First-principles data

formula, symmetry, method, separation of the n-type and p-type Fermi-level pinning energies [eV]
K27Li5Si32, #1, "derived from HSE06, and from the study of doping limits (r2SCAN, against HSE06's band edges)", 0.80